Calculated properties

Ca2MnO4 in I4/mmm by r²SCAN with the gap of HSE06, with independent particles -> extinction coefficient k of the film at 248 nm 1.31, film refractive index at 248 nm 2.33
IrIn5 in I4/mcm by r²SCAN, with independent particles -> extinction coefficient k of the film at 248 nm 2.84, film refractive index at 248 nm 1.20